First-principles data

Q: What does PBEsol+DMFT at 600 K with a fixed double counting give for orthorhombic La1 Pd1 Sb3 (Pbcm)?
A: The relative DMFT spectral weight of the magnetic ions at the poorer gap edge (taken as 0 for no gap or a gap set by a wide band) is 0.00 %.

Task: estimate the r²SCAN+rVV10 result for rhombohedral H1 In1 K1 Sb1 (R3m).
Answer: NN In–H separation 1.82 angstrom, NN K–H separation 2.81 angstrom and NN In–Sb separation 2.82 angstrom

Task: estimate the DFT (r2SCAN) result for hexagonal Ag1 Dy1 Si1 (P-62m).
Answer: G 60 GPa and elastic modulus (E) 149 GPa

Task: estimate the PBEsol+DMFT result for monoclinic Fe3 Ni2 Pd3 Pt2 (Pm).
Answer: largest persistent d-electron local moment in the paramagnet 2.751 μB and largest instantaneous d-shell moment m<sub>inst</sub> 2.907 μB